Crystal, Space group, Functional, Reflectivity (450 nm) [%], Reflectivity (550 nm) [%], Reflectivity (633 nm) [%], Reflectivity (650 nm) [%]
CaLa3Zn2, "P4/mmm, no. 123", DFT-r2SCAN, 63, 59, 64, 64